DFT-r2SCAN gives Mg4Au3 (R-3m) a plasma frequency of 5.65 eV, a root mean square (RMS) electron velocity on the Fermi surface of 9.64 ×10⁵ m/s, a product of resistivity and mean free path of 15.8 ×10⁻¹⁶ Ω m², an ωp,min of 4.36 eV, a largest principal value of ωp of 6.20 eV and a ρλ product along the best axis of 13.5 ×10⁻¹⁶ Ω m². DFT-r2SCAN predicts that Ni2TiHf2 (P4/mbm, #127) has a plasma frequency of 2.43 eV, a root mean square (RMS) electron velocity on the Fermi surface of 1.91 ×10⁵ m/s, a product of resistivity and mean free path of 17.6 ×10⁻¹⁶ Ω m², an ωp,min of 2.04 eV, a largest principal value of ωp of 3.07 eV and a ρλ product along the best axis of 11.6 ×10⁻¹⁶ Ω m². DFT-r2SCAN gives Sc4Rh (I4/m) a plasma frequency of 2.41 eV, a root mean square (RMS) electron velocity on the Fermi surface of 2.38 ×10⁵ m/s, a product of resistivity and mean free path of 22.9 ×10⁻¹⁶ Ω m², an ωp,min of 1.87 eV, a largest principal value of ωp of 3.22 eV and a ρλ product along the best axis of 13.5 ×10⁻¹⁶ Ω m². r2SCAN+rVV10 gives FeSe2F2 (Cmmm) a plasma frequency of 4.32 eV, a root mean square (RMS) electron velocity on the Fermi surface of 5.47 ×10⁵ m/s, a product of resistivity and mean free path of 19.7 ×10⁻¹⁶ Ω m², an ωp,min of 1.03 eV, a largest principal value of ωp of 5.26 eV and a ρλ product along the best axis of 14.3 ×10⁻¹⁶ Ω m².